Computed values

PBEsol predicts that Br1 O3 Rb1 (No. 160) ((0001) in-plane biaxial strain of -1%) has a lowest optical phonon frequency at Γ (imaginary shown as negative) of 75.98 cm⁻¹.